Q: What does BLYP give for AgBGe (No. 194) (remark: doubtful: it relaxed to a cell whose proportions differ from the given one's by over 8%)?
A: The unit-cell volume is 104.4 Å³ and the number of formula units Z is 2.

Q: What does r2SCAN+rVV10 give for NaHgSb (Pnma)?
A: The cell volume V (12 atoms) is 356.5 Å³.